First-principles data

Within r²SCAN, orthorhombic Ti3Hf2C2N3 (space group Imm2) is found to have a conventional cell volume of 214.2 Å³ and a number of atoms in the cell of 20.

rhombohedral SrHfSb2 (space group R-3m) was studied in r2SCAN+rVV10, where its conventional cell volume (hexagonal axes) equals 355.8 Å³ and its number of formula units Z equals 3.

Within r2SCAN0, orthorhombic KGaSnSe4 (space group I222) is found to have a conventional cell volume of 443.7 Å³ and a number of atoms in the cell of 14.

Within r²SCAN, Sr2MgAg (space group P4mm) is found to have a conventional cell volume (4 atoms) of 134.7 Å³.